formula, space group, case, functional, net moment [μB per atom]
CaCuF6, "R-3m, #166", -, r2SCAN, 0.1
Mg4TiN4, Cmcm, -, r2SCAN, 0.0
NaSrNbVO6, "P2_1, #4", -, r2SCAN, 0.1
CaCoSb2, "P4/nmm, #129", at 6 GPa, HSE06, 0.4
RbTlWBr6, "P-31c, #163", -, r²SCAN+U+rVV10, 0.2
ScCrS3, "R-3, #148", -, r2SCAN, 0.6
Ce3SbN, P63/mmc, -, r2SCAN, 0.0
Zn15SnO16, "Cm, #8", -, B3LYP, 0.0
Ba4PdSeBr2, "P2/m, #10", -, r²SCAN+rVV10, 0.2
PbFeC2O6, "R-3m, #166", -, PBEsol, 0.4
CaCo(AsO4)F, "C2/c, #15", -, r²SCAN+U, 0.0
Ni2PtAl, "I-4m2, #119", -, r2SCAN, 0.2
orthorhombic YF3, -, -, r2SCAN, 0.0
WFeRh2, "I4/mmm, #139", -, r2SCAN, 0.7
SmCuSi, "P6_3/mmc, #194", -, PBEsol, 1.8
MgGeAs2, "I-42d, #122", -, HSEsol, 0.0
Ti3NbIn, "Cmcm, #63", -, r2SCAN, 0.4
Ni10SnSi, C2/m, -, r2SCAN, 0.3
CdZn2Sn3N6, "Pc, #7", -, r²SCAN+rVV10, 0.0
CaMgVI6, "P312, #149", +2% biaxial strain in the (0001) plane, r²SCAN+D3(BJ)+SOC, 0.3
Fe5Ni, "P-3m1, #164", -, r2SCAN, 2.4
Sc3InO6, "R3, #146", -, r2SCAN, 0.0
MnTe, "P6_3/mmc, #194", -2% biaxial strain in the (0001) plane, LDA, 0.0
CaPd2P2, I4/mmm, -, r²SCAN+rVV10, 0.0
Gd7CoI12, "P1, #1", -, r²SCAN+rVV10, 1.1
C10H12CoN6O6, "C2/c, #15", -, r²SCAN+rVV10, 0.1
C13H11CuN3O2S, P-1, -, r²SCAN+rVV10, 0.0
GdInBr6, "C2, #5", -, r²SCAN+rVV10, 0.9
Pd2Au2MoTe5, "P1, #1", -, r²SCAN+rVV10, 0.0
Ag14Mn2Te9, "P-1, #2", -, r²SCAN+rVV10, 0.0
AlO(NO3), "Pbca, #61", -, r²SCAN+rVV10, 0.0
Co4Ga, I4/m, spins alternating (001) planes, LDA, 0.0